Calculated properties

## KSrAsO4 (P212121, #19)
r²SCAN results
unit cell volume (28 atoms): 428.4 Å³

## Pb2ZrTiO6 (I4/m, #87)
r²SCAN results
unit cell volume: 263.5 Å³
number of atoms in the cell: 20

## 3C-GaP
MS2 results
unit cell volume (8 atoms): 165.8 Å³
volume per atom: 20.72 Å³

## Tm5AsS5 (C2/m, #12)
r²SCAN results
unit cell volume (22 atoms): 490.8 Å³